Simulation summary

Within r²SCAN+rVV10, hexagonal CaNi<sub>2</sub>Si (space group P6<sub>3</sub>/mmc) is found to have a shear modulus of 45 GPa and an E of 116 GPa. KBa4Sr3Ir4Ta4O24 (space group P-43m) was studied in r²SCAN, where its shear modulus equals 92 GPa and its E equals 239 GPa. tetragonal Zr<sub>4</sub>RhPt (space group I422) was studied in r²SCAN, where its shear modulus equals 22.4 GPa, its E equals 63.7 GPa, its Poisson ratio equals 0.42, its mass per unit volume equals 9.15 g/cc, its bulk modulus of elasticity equals 139 GPa and its elastic anisotropy index Aᵁ equals 1.8. Within r²SCAN, tetragonal MgTiIn<sub>2</sub> (space group P4/mmm) is found to have a shear modulus of 51.1 GPa, an E of 124 GPa, a Poisson ratio of 0.21, a mass per unit volume of 6.18 g/cc, a bulk modulus of elasticity of 71.8 GPa and an elastic anisotropy index Aᵁ of 0.20. monoclinic Pd<sub>4</sub>B (space group Pm) was studied in r²SCAN, where its shear modulus equals 51 GPa and its E equals 140 GPa. Within r²SCAN, VMoAl (space group P3m1) is found to have a shear modulus of 89.7 GPa, an E of 233 GPa, a Poisson ratio of 0.30, a mass per unit volume of 6.59 g/cc, a bulk modulus of elasticity of 192 GPa and an elastic anisotropy index Aᵁ of 0.90. cubic K<sub>8</sub>SnSb<sub>4</sub> (space group Fd-3m) was studied in r²SCAN+rVV10, where its shear modulus equals 8.5 GPa, its E equals 21.5 GPa, its Poisson ratio equals 0.27, its mass per unit volume equals 2.86 g/cc, its bulk modulus of elasticity equals 15.5 GPa and its elastic anisotropy index Aᵁ equals 0.38. Within r²SCAN, orthorhombic RhPtGa (space group Pnma) is found to have a shear modulus of 73.9 GPa, an E of 199 GPa, a Poisson ratio of 0.35, a mass per unit volume of 14.2 g/cc, a bulk modulus of elasticity of 219 GPa and an elastic anisotropy index Aᵁ of 0.09. Within r²SCAN+U, hexagonal Cs<sub>2</sub>KNi<sub>3</sub>O<sub>6</sub> (space group P6/mmm) is found to have a shear modulus of 17 GPa and an E of 44 GPa. Within r²SCAN, tetragonal ScNi<sub>4</sub>Zn<sub>8</sub> (space group I4/mmm) is found to have a shear modulus of 57.3 GPa, an E of 150 GPa, a Poisson ratio of 0.31, a mass per unit volume of 7.69 g/cc, a bulk modulus of elasticity of 129 GPa and an elastic anisotropy index Aᵁ of 0.97. Within r²SCAN, monoclinic ScTi<sub>4</sub>N<sub>5</sub> (space group C2/m) is found to have a shear modulus of 192 GPa and an E of 468 GPa. tetragonal WNiRu<sub>2</sub> (space group P4/mmm) was studied in r²SCAN, where its shear modulus equals 164 GPa, its E equals 418 GPa, its Poisson ratio equals 0.28, its mass per unit volume equals 13.9 g/cc, its bulk modulus of elasticity equals 312 GPa and its elastic anisotropy index Aᵁ equals 0.64.